DFT results

[DFT-HSE06] Mn2B3 in P6_3/mmc: softest optical mode frequency at q = 0 (negative if unstable) = 166.5 cm^-1
[DFT-PBEsol] Rb2MgThSe4 in P2/m: softest optical mode frequency at q = 0 (negative if unstable) = 51.81 cm^-1, mean clamped-ion dielectric constant = 5.452, polarization-averaged long-wavelength refractive index = 2.335
[PET-OMat-S (machine-learned potential)] BaCuInSi2 in I-4m2: softest optical mode frequency at q = 0 (negative if unstable) = 41.98 cm^-1
[DFT-PBEsol] YScIn2N4 in P4/mmm (remark: doubtful: two programs disagree under PBEsol): softest optical mode frequency at q = 0 (negative if unstable) = -91.20 cm^-1
[DFT-r2SCAN] Sr5Se4Te in Immm, +1.2% axial strain in the [001] direction: softest optical mode frequency at q = 0 (negative if unstable) = 58.44 cm^-1, mean clamped-ion dielectric constant = 4.825, polarization-averaged long-wavelength refractive index = 2.197
[DFT-PBEsol] La2YO3 in P-3m1: softest optical mode frequency at q = 0 (negative if unstable) = 106.9 cm^-1
[DFT-r2SCAN] silver aluminum telluride in P3m1: softest optical mode frequency at q = 0 (negative if unstable) = 54.69 cm^-1
[DFT-r2SCAN] Fe5Li in P4/mmm: softest optical mode frequency at q = 0 (negative if unstable) = 63.53 cm^-1
[DFT-PBEsol] HfAuCu4 in F-43m: softest optical mode frequency at q = 0 (negative if unstable) = 102.6 cm^-1
[PET-OMat-S (machine-learned potential)] TaPd2 in Immm, -2.25% axial strain in the [001] direction: softest optical mode frequency at q = 0 (negative if unstable) = 110.1 cm^-1
[DFT-PBEsol] Sc3RhIn3Si2 in P-62m: softest optical mode frequency at q = 0 (negative if unstable) = 107.9 cm^-1, phonon contribution to the basal-plane electrical resistivity at 300 K = 30.30 μΩ cm, phonon-limited electrical resistivity ρc at 300 K = 35.52 μΩ cm, EPC constant λ = 0.220, 300 K electron mean free path = 9.505 nm
[DFT-PBEsol] chromium diboride in P6_3/mmc: softest optical mode frequency at q = 0 (negative if unstable) = 158.2 cm^-1
[DFT-PBEsol] strontium peroxide in Cmcm, +2.25% axial strain in the [001] direction: softest optical mode frequency at q = 0 (negative if unstable) = 100.7 cm^-1, mean clamped-ion dielectric constant = 2.866, polarization-averaged long-wavelength refractive index = 1.693
[WC] CdY2Ag in P4/mmm: softest optical mode frequency at q = 0 (negative if unstable) = 74.78 cm^-1
[DFT-PBEsol] CsRbLi2BrCl3 in Cm: softest optical mode frequency at q = 0 (negative if unstable) = 32.30 cm^-1
[DFT (LDA)] Zn2OCl2 in P-3m1: softest optical mode frequency at q = 0 (negative if unstable) = -59.97 cm^-1
[DFT-HSE06] BaRhAsO6 in P312, on the lattice of BaRhSbO6: softest optical mode frequency at q = 0 (negative if unstable) = 73.34 cm^-1
[PET-OMat-S (machine-learned potential)] PdNiGa2 in P4/mmm: softest optical mode frequency at q = 0 (negative if unstable) = 81.03 cm^-1
[DFT-PBEsol] BaAuIn3 in I4mm, +2% equibiaxial strain in (110), other strain components zero: softest optical mode frequency at q = 0 (negative if unstable) = 42.48 cm^-1
[DFT-r2SCAN] CsCdTlCl6 in P312, +1.5% equibiaxial strain in (0001), other strain components zero: softest optical mode frequency at q = 0 (negative if unstable) = 41.60 cm^-1, mean clamped-ion dielectric constant = 2.723, polarization-averaged long-wavelength refractive index = 1.650
[PET-OMat-S (machine-learned potential)] MgRhF6 in R-3: softest optical mode frequency at q = 0 (negative if unstable) = 107.5 cm^-1
[DFT-PBEsol] silicon disulfide in Pna2_1: softest optical mode frequency at q = 0 (negative if unstable) = 87.60 cm^-1, mean clamped-ion dielectric constant = 5.689, polarization-averaged long-wavelength refractive index = 2.385
[DFT-r2SCAN] AuSnSb in F-43m: softest optical mode frequency at q = 0 (negative if unstable) = 76.06 cm^-1
[rVV10] PtTlF6 in C2/m (remark: doubtful: it relaxed to a cell whose proportions differ from the given one's by over 8%): softest optical mode frequency at q = 0 (negative if unstable) = -61.69 cm^-1
[DFT-HSE06] Na2Ga2OSe3 in C2: softest optical mode frequency at q = 0 (negative if unstable) = 63.56 cm^-1
[DFT-PBEsol] Mn2CoGa in F-43m (remark: doubtful): softest optical mode frequency at q = 0 (negative if unstable) = 224.1 cm^-1
[PET-MAD-S 1.6+D3(BJ) (machine-learned potential)] FrKBr2 in R-3m: softest optical mode frequency at q = 0 (negative if unstable) = 35.34 cm^-1
[PET-OMAD-S (machine-learned potential)] Ti2Nb2CN3 in P4mm: softest optical mode frequency at q = 0 (negative if unstable) = 143.2 cm^-1
[PET-OMat-S (machine-learned potential)] nickel germanide in P6_3/mmc, in the unit cell of NiSn: softest optical mode frequency at q = 0 (negative if unstable) = 77.90 cm^-1
[DFT-r2SCAN] MgHgTe2 in P3m1, at p = 2 GPa: softest optical mode frequency at q = 0 (negative if unstable) = 22.98 cm^-1, lattice thermal conductivity at 300 K, averaged over x, y and z = 1.471 W/mK, in-plane (⊥ c) lattice thermal conductivity at 300 K = 1.703 W/mK, c-axis κ_lat at 300 K = 1.008 W/mK, average κL at 300 K (isotopically pure) = 1.479 W/mK
[DFT-HSE06] ZrIrGa5 in P4/mmm: softest optical mode frequency at q = 0 (negative if unstable) = 89.32 cm^-1
[rVV10] Ti2SiPTe2 in P-4m2: softest optical mode frequency at q = 0 (negative if unstable) = 66.70 cm^-1